DFT results

TiTaSi4 in F222 by PBE => unit-cell volume 347.5 Å³, number of formula units Z 4, volume per atom 14.48 Å³
Mn2FeZn in F-43m by r²SCAN => unit-cell volume 220.4 Å³, number of atoms in the cell 16